Sr4Al6O12S in #217 was studied in DFT-r2SCAN, where its largest linear electro-optic coefficient equals 1.49 pm/V, its maximum n³r equals 6.51 pm/V, its max. EO figure of merit n³r/ε_r (ε_r parallel to the field) equals 0.70 pm/V and its refractive index (RI) equals 1.636. Ta2Co5ZnB2 in P4/mbm was studied in DFT-r2SCAN, where its atomic volume equals 10.9 A^3/atom. CaIrZnSn in #12 was studied in DFT-r2SCAN, where its average Bader volume of Ca equals 14.4 Å³, its average Bader volume of Ir equals 27.5 Å³, its average Bader volume of Zn equals 18.5 Å³ and its average Bader volume of Sn equals 24.1 Å³. TaPd2 in #71 (-0.75% axial strain in the [001] direction) was studied in DFT-r2SCAN, where its DOS near E_F (about ±0.2 eV) equals 0.558 states/eV per atom, its avg. Fermi velocity v_F equals 5.433 10⁵ m/s, its strain energy E_s equals 0.644 meV per atom and its stress along the uniaxial loading direction (positive for tension) equals -1.857 GPa. Within DFT-r2SCAN, zavaritskite (bismuthyl fluoride) is found to have an effective mass of electrons in the (001) plane of 0.43 m_e and a m_e* along c of 1.0 m_e. Tl3Ga5O12 in #8 was studied in derived from HSE06 and from an estimate of the branch point (r²SCAN+rVV10), where its shifted CNL position E_CNL − E_C equals 0.71 eV. Within r²SCAN+rVV10 with HSE06 band edges, CaF2(111) [Fm-3m] on a Ba2ZnAs2(110) [Ibam] substrate is found to have a valence band lineup (film measured from the substrate) of -6.97 eV and a conduction band lineup (film measured from the substrate) of 1.41 eV. Within DFT-r2SCAN, BaCuMgF7 in P21/c (at 300 K) is found to have a lattice thermal conductivity along the a axis of 2.1 W/mK, a lattice thermal conductivity along the b axis of 2.3 W/mK and a κ_ph ∥ c of 2.5 W/mK. Within DFT-HSE06, Nb5Mo in Cmmm is found to have a bulk modulus K of 191 GPa. Within r²SCAN+DMFT at 600 K with a fixed double counting, Cr3AlC in #221 (double counting: fixed, bands: r2scan, kelvin: 600) is found to have a relative DMFT spectral weight of the magnetic ions at the poorer gap edge (taken as 0 for no gap or a gap set by a wide band) of 0.00 %. GdSnAl3 in I4mm (on the lattice of GdGaAl3) was studied in HSE03, where its DOS near E_F (about ±0.2 eV) equals 0.356 states/eV per atom, its spin polarization around the Fermi energy equals 15.20 % and its maximum spin magnetic moment on a single atom equals 7.170 μ_B. Within r²SCAN+rVV10 with HSE06 band edges, Se on P's site in CuP10 in P-1 (site 2i at 0.25 0.91 0.55, in the growth that favours it most) is found to have a defect formation energy at the valence band maximum (q = +1) of 0.15 eV, a defect formation energy at the valence band maximum (q = 0) of 1.37 eV and a defect formation energy at the valence band maximum (q = -1) of 2.83 eV. Within DFT-r2SCAN, BaP10 in #36 is found to have a valence-band Fröhlich constant of 1.36, a hole polaron binding energy of 17 meV and an average longitudinal optical (LO) phonon energy of 12 meV. Within HISS, MgLa7 in Fm-3m is found to have a DOS near E_F (about ±0.4 eV) of 0.995 states/eV per atom. C12H19BiCl2N2 in #2 was studied in r²SCAN+rVV10 shifted to the HSE06 gap, where its zero-frequency electronic refractive index equals 1.78, its optical permittivity ε_opt equals 3.16, its 589 nm refractive index equals 1.82, its long-wavelength refractive-index anisotropy equals 0.108, its birefringence at 589 nm equals 0.122 and its Abbe number V_d equals 25. Within r²SCAN+U, Sr2MnHfO6 in #12 (at T = 600 K) is found to have a frequency at 50% cumulative lattice thermal conductivity for 100 nm grains of 156 1/cm and a frequency at 90% cumulative lattice thermal conductivity for 100 nm grains of 407 1/cm. Within DFT-PBEsol, AlB3As4 in #160 (P = 16 GPa) is found to have a lowest ω_opt(Γ) (< 0 if imaginary) of 46.21 1/cm. Al3PAs2 in P3m1 was studied in PET-OMAD-S (machine-learned potential), where its shear modulus (VRH average) equals 37.35 GPa, its Hill Young's modulus E_H equals 95.55 GPa, its C11 equals 130.0 GPa, its C12 equals 47.33 GPa, its C13 equals 38.82 GPa and its C33 equals 138.8 GPa. Within DFT-PBEsol, the (110) face of Nb3Ru4Al in #123 (10.8 Å thick film) is found to have a surface energy of 2.35 J/m2. Within DFT-r2SCAN, CaLaRh2Al in #44 is found to have a density of states at the Fermi level of 0.49 per eV per atom. Within DFT-r2SCAN, TiVCoRuAs2 in #11 is found to have an E_f of -0.60 eV per atom. TaRh in #51 was studied in SevenNet-l3i5 (machine-learned potential), where its E_f equals -0.47 eV per atom. Within HSE06+D3, AlPSiS in #156 is found to have a lowest ω_opt(Γ) (< 0 if imaginary) of 97.60 1/cm. The 119Sn Mössbauer spectrum of Sr2Pd5Sn3 in #72 was studied in DFT-r2SCAN, where its mean isomer shift δ with respect to CaSnO3 or SnO2 equals 1.82 mm/s.